Computed values

a Pt(110)/HfSiO4(101) junction, lattice match 2 was studied in r2SCAN+rVV10, where its shortest nearest-neighbour distance across the interface equals 2.11 Å and its interface dipole potential step ΔV equals 1.03 eV.
Within r2SCAN+rVV10, Fm-3m Cu(111) on R-3c ScBO3(10-14) is found to have a shortest nearest-neighbour distance across the interface of 2.05 Å and an interface dipole potential step ΔV of 0.809 eV.
I-42d SiO2(101) on Pnna SnWO4(010) was studied in r2SCAN+rVV10, where its shortest nearest-neighbour distance across the interface equals 2.03 Å.
I41md NbAs(001) on Pnma ZrGe(010), fit 4 was studied in r2SCAN+rVV10, where its shortest nearest-neighbour distance across the interface equals 2.56 Å and its contact potential difference Φ(NbAs) − Φ(ZrGe) equals 0.871 eV.
a ThN(100)/B6As(10-11) junction was studied in r2SCAN+rVV10, where its shortest nearest-neighbour distance across the interface equals 2.59 Å and its interface dipole potential step ΔV equals -3.39 eV.
Within r2SCAN+rVV10, a Ta2GaC(0001)/Ag2SeO4(001) junction is found to have a shortest nearest-neighbour distance across the interface of 2.03 Å and an interface dipole potential step ΔV of -0.30 eV.
Within r2SCAN+rVV10, Fd-3m Bi2Ir2O7(111) on P-3m1 MgBr2(0001) is found to have a shortest nearest-neighbour distance across the interface of 2.84 Å and an interface dipole potential step ΔV of 0.931 eV.
Within r2SCAN+rVV10, a LaNi2(110)/Ga7Te10(01-12) junction is found to have a shortest nearest-neighbour distance across the interface of 2.24 Å and an interface dipole potential step ΔV of -1.95 eV.
Within r2SCAN+rVV10, a Ni(100)/MgAl2O4(100) junction is found to have a shortest nearest-neighbour distance across the interface of 1.93 Å.
a RuAl(110)/Ba2NF(10-14) junction was studied in r2SCAN+rVV10, where its shortest nearest-neighbour distance across the interface equals 1.90 Å and its interface dipole potential step ΔV equals 3.75 eV.
a c-BN(110)/trigonal SiO2(10-10) junction was studied in r2SCAN+rVV10, where its shortest nearest-neighbour distance across the interface equals 1.42 Å and its interface dipole potential step ΔV equals -1.57 eV.
a VNi3(001)/AlAs(100) junction was studied in r2SCAN+rVV10, where its shortest nearest-neighbour distance across the interface equals 2.37 Å and its interface dipole potential step ΔV equals -1.16 eV.